With r²SCAN, we obtain for LiMgAlF6 [P321] (at 600 K) a lattice thermal conductivity within one 100 nm grain (a) of 3.0 W/(m K), a lattice thermal conductivity within one 100 nm grain (b) of 3.0 W/(m K) and a lattice thermal conductivity within one 100 nm grain (c) of 2.8 W/(m K).
With HSE, we obtain for trigonal La2O2Se [P-3m1, no. 164] (under 0.5 GPa pressure) a theoretical smallest direct gap of 3.659 eV.